V3N in P6322 / r2SCAN meta-GGA / volume 11.4 Å³/atom
In2Al5As4Sb3 in R3m / revPBE0+SOC / volume 27.4 Å³/atom